Ti6CN in P-31c
functional: r2SCAN
reflectance (450 nm): 47 %
reflectance (550 nm): 51 %
reflectance (633 nm): 56 %
reflectance (650 nm): 56 %